Computed values

Calculations on cubic Cs4ClBr3 (space group Pm-3m) (on the lattice of Fr4ClBr3) with r²SCAN yield a theoretical smallest direct gap of 4.849 eV.
With an optimally tuned hybrid (PBE-based, with a spin-orbit correction), we obtain for tetragonal BaS3 (barium trisulfide) (space group P-42_1m) a theoretical excess of the least direct gap over the band gap, by the optimally tuned hybrid of 0.00 eV.
Calculations on Li2Ni3AsO8 (space group R-3) with r2SCAN+U yield a mean electron mass of 5.00 m_e.
With GGA-PBEsol, we obtain for orthorhombic strontium indium gallium sulfide Sr2InGa3S8 (space group P222) a volume of 23.5 Å³/atom.
With r2SCAN+U+rVV10 shifted to the HSE06 gap, we obtain for HgNiCl5 (space group C2/c) a theoretical onset above band gap of 0.08 eV, an onset of direct absorption at 10 per μm of 1.76 eV, a direct absorption at 589 nm of 10 per μm and an efficiency of an ideal solar cell 0.5 μm thick by direct absorption of 31.1 %.
With r2SCAN+rVV10, we obtain for tetragonal lithium indium gallium telluride Li2InGaTe4 (space group I-4) an electron mass (in the ab plane) of 0.53 m_e and an electron mass (along c) of 0.89 m_e.
Calculations on cubic strontium iridium arsenide SrIrAs (space group P2_13) with r²SCAN yield a states at the Fermi level per eV per atom of its element (Sr 4d) of 0.14, a states at the Fermi level per eV per atom of its element (Ir 5d) of 0.25, a states at the Fermi level per eV per atom of its element (As 4s) of 0.010 and a states at the Fermi level per eV per atom of its element (As 4p) of 0.17.
Calculations on F on S's site in K2ThSeS2 (space group C2/m) with r2SCAN+rVV10 with HSE06 band edges (remark: further charges may be stable) yield a unpaired electrons (charge +1) of 0.00 and a unpaired electrons (charge 0) of 1.
With HSE, we obtain for F_O in monoclinic C6H6AgNO3S (space group P2_1/c) (site 4e at 0.11 0.5 0.76) a transition level above valence band (+1/-1) of 1.77 eV and a transition level below conduction band (+1/-1) of 2.46 eV.
With HSE, we obtain for the Ta_Zr-O_i complex in monoclinic zirconia (space group P2_1/c) (remark: Ta_Zr–O_i(-2) is lower with its parts further apart) a binding energy (positive if they attract) (Ta_Zr(0) + O_i(-2) → Ta_Zr–O_i(-2)) of 0.07 eV.
With r²SCAN, we obtain for the P_Ge-Vac_Si complex in zinc blende SiGe (space group F-43m) (an ordered alloy) (remark: at or just beyond a band edge in HSE06) a transition level above valence band (-2/-3) of 0.91 eV.
With r²SCAN, we obtain for hexagonal TmCuSn intermetallic (space group P6_3/mmc) (remark: metallic, and in good metals electrons carry most of the heat) a bulk over shear modulus of 1.70, a longitudinal sound speed of 4.03 km/s, a transverse sound speed of 2.31 km/s, a mean sound speed of 2.57 km/s, a Debye temperature of 278 K and a minimum lattice thermal conductivity of 0.63 W/(m K).